* monoclinic Y₆Si₂PTe₃ in C2/m, +3% (001) biaxial strain: PET-OMat-S (machine-learned potential) V/N 27.9 Å³/atom
* orthorhombic SnPtO₄ in Cmmm, (100) biaxial strain, ε∥ = +1.5%, ε⊥ = 0: r2SCAN+D3(BJ) (remark: doubtful: the gap is so narrow that the bands may be crossed or inverted) theoretical band gap 0.08 eV
* rhombohedral Y₆WO₁₂ in R-3, N_O defect, 18f (0.04, 0.18, 0.89): r2SCAN with HSE06 band edges emission linewidth at 300 K for electron capture by the 0 charge state 0.75 eV
* orthorhombic EuPaIr₂ in Pmmn, 151Eu Mössbauer parameters: r2SCAN meta-GGA Eu Mössbauer isomer shift with respect to EuF₃ -3.9 mm/s, europium nuclear quadrupole coupling e²Qq 16.35 mm/s, EFG Vzz (Eu) 13.0 ×10²¹ V/m², electric field gradient asymmetry η at the europium nucleus 0.32
* trigonal ScMgPd₂Ga₂ in P-3m1: r2SCAN meta-GGA Sc 3d orbital occupancy per atom 1.8, mean energy of the filled scandium 3d states measured from the Fermi level -2.07 eV, Pd 4d orbital occupancy per atom 9.3, mean energy of the filled palladium 4d states measured from the Fermi level -3.53 eV, Ga 4s orbital occupancy per atom 1.3, mean energy of the filled gallium 4s states measured from the Fermi level -6.66 eV
* cubic Au₂SnIn in Fm-3m: AM05 (remark: doubtful: it includes the strain energy of another functional's geometry) formation enthalpy -0.03 eV atom⁻¹
* tetragonal MgAg₂GeSe₄ in I-42m: DFT (PBEsol) softest optical mode frequency at q = 0 (negative if unstable) 31.38 cm⁻¹
* orthorhombic ZnNiPdO₄ in Imma: r2SCAN+U B0 176 GPa
* amorphous Si84Sr16 oxynitride with 73% N: r2SCAN+rVV10 (remark: a learned potential made the glass; this method failed its lab check; its conductivities tend to be low) Allen-Feldman thermal conductivity at 100 K 0.385 W/m-K, Allen-Feldman thermal conductivity at 150 K 0.595 W/m-K, Allen-Feldman thermal conductivity at 200 K 0.754 W/m-K, Allen-Feldman thermal conductivity at 250 K 0.873 W/m-K, Allen-Feldman thermal conductivity at 400 K 1.08 W/m-K, Allen-Feldman thermal conductivity at 500 K 1.15 W/m-K
* monoclinic Y₃Sc₃AsSe₅ in Cm, lattice fixed to that of Y₃Sc₃AsS₅: DFT (PBEsol) average DOS within approximately ±0.4 eV of the Fermi level 0.421 states/eV per atom
* Ag9GaS6 in P1: r2SCAN meta-GGA E(VB) − E(VB−1) 0.02 eV
* hexagonal MgAuB₄ in P6/mmm: mBEEF average DOS within approximately ±0.2 eV of the Fermi level 0.268 states/eV per atom
* hexagonal SmCuIn in P-62m: r2SCAN meta-GGA ε″ (interband, 0.5 eV) 49, ε″ (interband, 0.75 eV) 34, ε″ (interband, 1 eV) 30, ε″ (interband, 1.25 eV) 29, ε″ (interband, 1.5 eV) 26, ε″ (interband, 2 eV) 17
* ScRhAu2 in P4/mmm: r2SCAN meta-GGA magnetic moment per atom 0.00 μB/atom
* cubic barium telluride (BaTe) in Pm-3m: r2SCAN+rVV10 formation enthalpy -1.97 eV atom⁻¹; vs experiment: BaTe (Fm-3m): formation enthalpy -269.6 kJ/mol
* Ca(PF6)F in P-1, holes: r2SCAN with spin–orbit coupling (remark: The holes are so heavy that they may hop rather than move in bands, which the calculation assumes) maximum power factor divided by relaxation time at 300 K 6.8 ×10¹⁰ W/(m K² s), maximum power factor divided by relaxation time at 600 K 7.3 ×10¹⁰ W/(m K² s), maximum power factor divided by relaxation time at 900 K 7.0 ×10¹⁰ W/(m K² s)